{"formula": "α-PtO2", "sg": "P-3m1", "case": "two-dimensional (2D) nanosheet, number of layers: 3", "xc": "vdW-DF-C09", "cleavage energy E_cl [J m-2]": 0.7}
{"formula": "rhombohedral Mg2Ni3Al", "sg": "R-3m", "xc": "DFT-r2SCAN", "net magnetization [μ_B/atom]": 0.0}
{"formula": "ReAlGe", "sg": "P4/nmm", "xc": "DFT-r2SCAN", "density [g cm⁻³]": 11.05, "E_hull (compound itself excluded from the hull) [meV per atom]": 33, "E_coh [eV atom⁻¹]": 5.18}
{"formula": "γ′-Co4N", "xc": "DFT-PBE", "calculated band gap E_g [eV]": 0.0}
{"formula": "rock-salt LaAs", "sg": "Fm-3m", "xc": "DFT-PBEsol", "G_H [GPa]": 42.18, "Young's modulus (Voigt–Reuss–Hill average) [GPa]": 105.7, "elastic stiffness c11 [GPa]": 169.1, "elastic stiffness c12 [GPa]": 22.29, "elastic stiffness c44 [GPa]": 28.60, "Poisson's ratio (Hill)": 0.253}
{"formula": "monoclinic Co2(AsO4)(OH)", "sg": "Cc", "xc": "r2SCAN+U", "net magnetization [μ_B/atom]": 0.0}
{"formula": "zinc-blende ZnSe", "sg": "F-43m", "case": "biaxially strained by +0.75% in the (001) plane", "xc": "r2SCAN+D3(BJ)", "calculated band gap E_g [eV]": 1.9, "measured": "unstrained ZnSe (F-43m): band gap 2.58 eV (298 K)"}
{"formula": "cubic Ni3ZnN", "sg": "Pm-3m", "xc": "PET-OMAD", "MLIP-predicted thermal pressure coefficient αK_T at 300 K [MPa/K]": 6.47}